Simulation summary

r²SCAN+rVV10 run on K3Pu2SbTe6 (C2/m, monoclinic) finished: unit cell volume = 869.0 Å³, number of atoms in the cell = 24
PBE0 run on CaWO4 (I4_1/a, tetragonal) finished: unit cell volume (Z = 4) = 315.1 Å³
N12 run on Ta5As2P3 (P-6m2, hexagonal) finished: unit cell volume = 156.4 Å³, number of formula units Z = 1, volume per atom = 15.64 Å³
PBE run on Fe (I4/mmm, tetragonal) finished: unit cell volume (2 atoms) = 21.82 Å³, volume per atom = 10.91 Å³
SevenNet-l3i5 (machine-learned potential) run on SrCaHf3O8 (Cm, monoclinic) finished: unit cell volume = 386.1 Å³, number of atoms in the cell = 26, volume per atom = 14.85 Å³
r²SCAN+rVV10 run on BaCa2As2 (P-3m1, trigonal) finished: unit cell volume (5 atoms) = 162.5 Å³
HSE06 run on IrSn2 (Fm-3m, cubic) finished: unit cell volume = 255.4 Å³, number of atoms in the cell = 12
r2SCAN run on Hf4ZrNbSi4 (P4/m, tetragonal) finished: unit cell volume = 177.1 Å³, number of atoms in the cell = 10
SevenNet-l3i5 (machine-learned potential) run on PtPdSi (Pm, monoclinic) finished: unit cell volume (9 atoms) = 132.0 Å³
LDA run on simple cubic As finished: unit cell volume = 19.17 Å³, number of atoms in the cell = 1, volume per atom = 19.17 Å³
vdW-DF-C09 run on NaNbO3 (Pm-3m) finished: unit cell volume = 61.75 Å³, number of formula units Z = 1
vdW-DF2 run on LaSiO (R-3m, rhombohedral) finished: unit cell volume (hexagonal axes, Z = 6) = 392.4 Å³
HSE06 run on AgCuAsO4 (I-4, tetragonal) (remark: doubtful: it relaxed to a cell whose proportions differ from the given one's by over 8%) finished: unit cell volume = 202.7 Å³, number of atoms in the cell = 14
r²SCAN+rVV10 run on Tl3La2HoTe6 (C2/m, monoclinic) finished: unit cell volume (24 atoms) = 866.4 Å³, volume per atom = 36.10 Å³
HSEsol run on Sr3BiO3Br3 (Pmm2, orthorhombic) finished: unit cell volume = 240.0 Å³, number of atoms in the cell = 10, volume per atom = 24.00 Å³
r2SCAN run on Zr2V3Os (R-3m, rhombohedral) finished: unit cell volume (hexagonal axes, Z = 3) = 297.2 Å³, volume per atom = 16.51 Å³